Simulation summary

DFT-r2SCAN predicts that LaCoAl4 [Pmma] has a hull distance of 0.0 meV atom⁻¹, a cohesive energy of 4.34 eV atom⁻¹, a DOS at the Fermi level of 0.20 per eV per atom, a bare Sommerfeld coefficient of 2.82 mJ/(mol K²) and a density of 4.68 g cm⁻³. When it is measured, the density is 4.61 g/cm³ (orthorhombic).
DFT-r2SCAN gives HfZrCoNi [Amm2] a hull distance of 70 meV atom⁻¹, a cohesive energy of 5.72 eV atom⁻¹, a DOS at the Fermi level of 0.71 per eV per atom, a bare Sommerfeld coefficient of 6.72 mJ/(mol K²), a density of 9.98 g cm⁻³ and a formation enthalpy with spin-orbit coupling of -0.370 eV atom⁻¹.
r2SCAN+rVV10 predicts that HfTaTe4 [C2/m] has a hull distance of 45 meV atom⁻¹, a cohesive energy of 4.83 eV atom⁻¹, a DOS at the Fermi level of 0.45 per eV per atom, a bare Sommerfeld coefficient of 6.36 mJ/(mol K²), a density of 8.35 g cm⁻³ and a formation enthalpy with spin-orbit coupling of -0.656 eV atom⁻¹.
DFT-r2SCAN predicts that SrCu4BiP2 [P4/mmm] has a hull distance of 83 meV atom⁻¹, a cohesive energy of 3.64 eV atom⁻¹, a DOS at the Fermi level of 0.30 per eV per atom, a bare Sommerfeld coefficient of 5.68 mJ/(mol K²), a density of 6.89 g cm⁻³ and a formation enthalpy with spin-orbit coupling of -0.326 eV atom⁻¹.